DFT results

We ran r2SCAN meta-GGA on NbNi2 (space group I4/mmm) (remark: metallic, and in good metals electrons carry most of the heat) and found that its bulk over shear modulus is 3.01, its longitudinal sound speed is 5.92 km/s, its transverse sound speed is 2.84 km/s, its mean sound speed is 3.20 km/s, its Debye temperature is 405 K and its minimum lattice thermal conductivity is 1.2 W/(m K).

When tetragonal AgAl5Se8 (space group P-42m) is calculated with r2SCAN+rVV10 and r2SCAN (remark: signs depend on the cell's orientation), the piezoelectric strain coefficient (d14) is -5.0 pC/N and the piezoelectric strain coefficient (d36) is -4.1 pC/N.